Calculated properties

Within the learned potential PET-MAD, at its own relaxed structure and not DFT's, Ba2CuBO5 (P21/m) is found to have a V0 (MLIP-relaxed structure) of 15.88 Å³ per atom, a MLIP formation energy (MLIP-relaxed structures) of -2.355 eV per atom and a MLIP energy above competing phases (MLIP-relaxed structures) of 79 meV atom⁻¹.